First-principles data

| formula | space group | functional | result |
|---|---|---|---|
| CdInLiMg | No. 166 | r2SCAN meta-GGA | solar absorptance αs (flat surface) 22 %; plasmonic quality factor −ε1/ε2 at 250 nm 3.87; spectral reflectance at 250 nm 83 %; luminous transmittance in daylight (10 nm film) 13 %; polarization-dependent reflectance difference (250 nm) 7 points; ratio of the second-largest to the largest principal plasma energy 0.75 |
| LuTe | No. 194 | r2SCAN+rVV10 | solar absorptance αs (flat surface) 55 %; plasmonic quality factor −ε1/ε2 at 532 nm 0.13; spectral reflectance at 532 nm 34 %; luminous transmittance in daylight (10 nm film) 53 % |
| MgAg6Sn | Fm-3m | r2SCAN meta-GGA | solar absorptance αs (flat surface) 16 %; plasmonic quality factor −ε1/ε2 at 633 nm 2.45; spectral reflectance at 633 nm 85 %; luminous transmittance in daylight (10 nm film) 35 %; polarization-dependent reflectance difference (633 nm) 0 points; ratio of the second-largest to the largest principal plasma energy 1 |
| NbPt | No. 123 | r2SCAN meta-GGA | solar absorptance αs (flat surface) 36 %; plasmonic quality factor −ε1/ε2 at 633 nm 0.26; spectral reflectance at 633 nm 65 %; luminous transmittance in daylight (10 nm film) 15 % |
| Li5Sn | No. 191 | r2SCAN meta-GGA | solar absorptance αs (flat surface) 50 %; plasmonic quality factor −ε1/ε2 at 555 nm 0.00; spectral reflectance at 555 nm 27 %; luminous transmittance in daylight (10 nm film) 46 %; polarization-dependent reflectance difference (555 nm) 37 points; ratio of the second-largest to the largest principal plasma energy 0.97 |
| KTl2 | No. 194 | r2SCAN meta-GGA | solar absorptance αs (flat surface) 28 %; plasmonic quality factor −ε1/ε2 at 800 nm 0.83; spectral reflectance at 800 nm 71 %; luminous transmittance in daylight (10 nm film) 39 %; polarization-dependent reflectance difference (800 nm) 1 points; ratio of the second-largest to the largest principal plasma energy 1 |
| BaIn4 | No. 139 | r2SCAN meta-GGA | solar absorptance αs (flat surface) 37 %; plasmonic quality factor −ε1/ε2 at 300 nm 1.13; spectral reflectance at 300 nm 65 %; luminous transmittance in daylight (10 nm film) 16 %; polarization-dependent reflectance difference (300 nm) 3 points; ratio of the second-largest to the largest principal plasma energy 1 |
| B5BeLu3 | No. 189 | r2SCAN meta-GGA | solar absorptance αs (flat surface) 47 %; plasmonic quality factor −ε1/ε2 at 633 nm 0.16; spectral reflectance at 633 nm 48 % |
| In2LiRu | No. 225 | r2SCAN meta-GGA | solar absorptance αs (flat surface) 36 %; plasmonic quality factor −ε1/ε2 at 633 nm 0.45; spectral reflectance at 633 nm 58 %; luminous transmittance in daylight (10 nm film) 35 %; polarization-dependent reflectance difference (633 nm) 0 points; ratio of the second-largest to the largest principal plasma energy 1 |
| GeNSr3 | No. 221 | r2SCAN meta-GGA | solar absorptance αs (flat surface) 71 %; plasmonic quality factor −ε1/ε2 at 633 nm 0.00; spectral reflectance at 633 nm 14 % |